compound, space group, functional, result
lanthanum silver indium sulfide La2AgInS5, "Cmc2_1, no. 36", r²SCAN, C44 22.2 GPa; C55 27.2 GPa; C66 26.7 GPa
C2H18N8O8P2, "P-1, no. 2", r2SCAN+rVV10, C45 0.2 GPa; C46 -0.9 GPa; C56 1.7 GPa